Computed values

[LDA+U] triclinic Ge8H24N6NiO4 [P-1, no. 2] (remark: another spin order may be lower): magnetic moment = 2.00 μB per formula unit
[LDA] YPd2P2 [I4/mmm]: total spin moment = 0.00 μB/formula unit
[r²SCAN] tetragonal K2AlF5 [P4/mmm, no. 123]: total magnetization = 0.00 μB per formula unit
[r²SCAN] tetragonal KTcO(PO4) [P4122, no. 91]: magnetic moment = 0.00 μB per formula unit
[r²SCAN] tetragonal Ni6GeSi [P4/mmm, no. 123] (remark: the magnetic order is undecided): net magnetic moment = 0.21 μB/formula unit
[GGA-PBE] Ba2DyGaS5 [Cmc21] (remark: 4f moments left out): total magnetic moment = 0.00 μB per formula unit
[r2SCAN+rVV10] Na2PdBr6 [C2/m]: total spin moment = 0.00 μB per formula unit
[r2SCAN+rVV10] monoclinic ZrIrS4 [Pm, no. 6]: magnetic moment = 0.00 μB/formula unit
[GGA-PBE] rhombohedral SrHgO2 [R-3m, no. 166]: net magnetic moment = 0.00 μB/formula unit
[PBE+U] orthorhombic GdPtHg [Pnma, no. 62] (remark: another spin order may be lower): total spin moment = 7.25 μB/formula unit
[r2SCAN+D4] tetragonal Co2B [I4/mcm, no. 140]: net magnetic moment per f.u. = 2.65 μB
[r²SCAN] cubic Ti4Mo3Zn [Im-3m, no. 229]: total magnetic moment = 0.00 μB/formula unit
[r²SCAN] tetragonal Cr8As3P [P4mm, no. 99]: total magnetization = 0.00 μB per formula unit
[LDA] orthorhombic FeTaO2Se2 [Cmmm, no. 65] (remark: not the ground state): magnetic moment = 0.00 μB/formula unit
[r²SCAN] tetragonal Nb5Ge2P [I4/mcm, no. 140]: total magnetization = 0.00 μB per formula unit
[r²SCAN] hexagonal Ca6Bi2As [P-62m, no. 189]: net moment = 3.00 μB/formula unit